[r2SCAN meta-GGA] Mg2Mo3F15 (space group P2/m): density = 3.17 g/cm³, energy above competing phases = 66 meV/atom, cohesive energy = 4.63 eV/atom
[r2SCAN+rVV10] Lu₃InSe₆ (space group C2/m): density = 7.02 g/cm³, energy above competing phases = 69 meV/atom, cohesive energy = 4.93 eV/atom
[r2SCAN meta-GGA] ThIrSi (space group P-6m2): density = 12.00 g/cm³, cohesive energy = 6.95 eV/atom, states at Fermi level = 0.827 per eV per atom
[r2SCAN meta-GGA] LiPt₂Al (space group I4/mmm): density = 13.20 g/cm³, cohesive energy = 5.15 eV/atom, states at Fermi level = 0.17 per eV per atom
[r2SCAN meta-GGA] MgCl₂·H₂O (space group P2₁): density = 2.06 g/cm³, energy above competing phases = 14 meV/atom, cohesive energy = 3.59 eV/atom
[r2SCAN meta-GGA] NaLiTa2N4 (space group R-3m): density = 8.34 g/cm³, energy above competing phases = 25 meV/atom, cohesive energy = 5.89 eV/atom
[rev-vdW-DF2] Hf₃Te₂S₄ (space group P-3m1): density = 6.96 g/cm³, states at Fermi level = 0.24 per eV per atom
[r2SCAN meta-GGA] B2 PdCu: density = 10.67 g/cm³, cohesive energy = 4.12 eV/atom, states at Fermi level = 0.554 per eV per atom
[r2SCAN meta-GGA] wurtzite-derived BeCN₂: density = 3.32 g/cm³, energy above competing phases = 66 meV/atom, cohesive energy = 5.72 eV/atom
[r2SCAN meta-GGA] CeRhSi (space group Pnma): density = 8.13 g/cm³, energy above competing phases = 1 meV/atom, cohesive energy = 5.70 eV/atom
[r2SCAN+rVV10] LiBaIr (space group P4/nmm): density = 8.41 g/cm³, energy above competing phases = 212 meV/atom, cohesive energy = 3.83 eV/atom
[r2SCAN meta-GGA] UNi₂Si₂ (space group P4/nmm): density = 9.22 g/cm³, energy above competing phases = -102 meV/atom, cohesive energy = 5.52 eV/atom, states at Fermi level = 0.55 per eV per atom
[r2SCAN meta-GGA] CdAsO₂F (space group P4/nmm): density = 5.98 g/cm³, energy above competing phases = 215 meV/atom, cohesive energy = 3.55 eV/atom
[r2SCAN meta-GGA] Ti₅Ta₂C₂N₆ (space group P1): density = 7.55 g/cm³, energy above competing phases = 69 meV/atom, cohesive energy = 7.05 eV/atom, states at Fermi level = 0.23 per eV per atom
[r2SCAN meta-GGA] antifluorite Mg₂Sn: density = 3.60 g/cm³, energy above competing phases = -65 meV/atom, cohesive energy = 2.49 eV/atom [observed: density = 3.53 g/cm³ (antifluorite)]
[r2SCAN meta-GGA] Sc2Se3 (space group P-31m): density = 4.46 g/cm³, energy above competing phases = 46 meV/atom, cohesive energy = 5.05 eV/atom [observed: Sc2Se3 (Fddd): cohesive energy = 4.91 eV per atom (heats of formation); Sc2Se3 (Sc2S3 type, orthorhombic, Fddd): density = 4.55 g/cm³ (298 K)]